* triclinic La$_3$Mo$_4$O$_{16}$F (P$\bar{1}$), Zr substitutional on La, 2i site at (0.22, 0.72, 0.38), under the growth conditions most favorable for the defect: r²SCAN with HSE06 band edges (remark: further charges may be stable) formation energy with Fermi level in mid gap 0.34 eV